| Crystal | Space group | Case | experiment | Method | Magnetic moment [μB/atom] |
|---|---|---|---|---|---|
| MnNi31O32 | #71 | - | - | r2SCAN+U | 0.0 |
| Y5Si2Sb2 | #64 | - | - | r2SCAN | 0.0 |
| CuNi14Nb | #123 | - | - | r2SCAN | 0.5 |
| CrFeLaCaO6 | #7 | - | - | r2SCAN+U | 0.0 |
| MoCrBa2O6 | #139 | - | - | r2SCAN+U | 0.0 |
| MoWN4 | #187 | - | - | r2SCAN | 0.0 |
| Sc6N2S | #12 | - | - | r2SCAN | 0.0 |
| AgCu2Co2La | #65 | - | - | r2SCAN | 0.0 |
| InCu4Mn | #216 | +1% strain applied along the [110] axis | - | r2SCAN | 0.7 |
| CoFe7 | #166 | - | - | PBEsol | 2.2 |
| LiMgCuAl | F-43m | - | - | r2SCAN | 0.0 |
| RuSbO4 | #109 | - | - | r2SCAN | 0.0 |
| L12 Ni3Pt | - | - | saturation moment per atom = 0.38 μB (Cu3Au type (L1_2), ordered, annealed, ordered; extrapolated to 0 K) | PBEsol+SOC | 0.5 |
| Ca4GeTeSeS3 | #129 | - | - | r2SCAN+rVV10 | 0.0 |
| Al2GaV2 | #15 | - | - | r2SCAN | 0.0 |
| InMg2AgSe4 | #8 | - | - | r2SCAN+rVV10 | 0.0 |